DFT results

* CdAs2 in I4122: HSE06 volume of the unit cell (Z = 4) 306.0 Å³
* orthorhombic Cd2 Pb3 S8 Sn3 in Pmm2, orthorhombic: SevenNet-l3i5 (machine-learned potential) volume of the conventional unit cell 396.8 Å³, number of atoms in the cell 16
* rhombohedral Al2 Au2 C3 in R3m, rhombohedral: PET-MAD-S 1.6 (machine-learned potential) conventional cell volume (hexagonal axes) 280.2 Å³, number of atoms in the cell 21
* rhombohedral BiAlO3 in R3c: PBE cell volume V (hexagonal axes, 30 atoms) 342.7 Å³
* U2Cu4As5 in I4/mmm: PET-OMat-S (machine-learned potential) unit cell volume 388.4 Å³, number of atoms in the cell 22, volume per atom 17.65 Å³
* rhombohedral B1 Ga1 Sb2 in R3m, rhombohedral: r2SCAN+D3(BJ) volume of the unit cell (hexagonal axes, 12 atoms) 276.2 Å³, volume per atom 23.02 Å³
* rhombohedral C3 Si1 Ti2 in R3m, rhombohedral: r²SCAN unit cell volume (hexagonal axes) 372.2 Å³, number of atoms in the cell 36
* tetragonal Ru1 Si1 Y1 in P4/nmm, tetragonal: PET-OMat-S (machine-learned potential) unit cell volume 116.1 Å³, number of atoms in the cell 6, volume per atom 19.35 Å³
* orthorhombic Pb2 Se1 Sn1 Te2 in Imm2, orthorhombic: r²SCAN volume of the unit cell (Z = 2) 389.3 Å³
* orthorhombic Al1 As1 Bi1 In1 in Pmm2, orthorhombic: r²SCAN unit cell volume 120.2 Å³, number of formula units Z 1, volume per atom 30.05 Å³
* monoclinic Al2 C3 Hf2 in C2/m, monoclinic: PBEsol unit-cell volume 174.7 Å³, number of atoms in the cell 14
* Lu4Nb3O12(AsO4) in P-4: r2SCAN+rVV10 unit cell volume 278.9 Å³, number of formula units Z 1